We ran mBEEF on PbZrO3 (space group R-3) (remark: doubtful: it relaxed to a cell whose proportions differ from the given one's by over 8%) and found that its unit-cell volume (hexagonal axes) is 545.4 Å³ and its number of atoms in the cell is 30.

We ran r2SCAN meta-GGA on MnP-type PdSi and found that its unit-cell volume (Z = 4) is 118.1 Å³.